First-principles data

| formula | space group | method | hole eff. mass (a direction) [m_0] | m*<sub>h</sub>,∥c [m_0] | hole effective mass along the b axis [m_0] |
|---|---|---|---|---|---|
| NaCuHf2Se5 | Cmcm | DFT (r2SCAN) | 0.20 | 0.69 | 10 |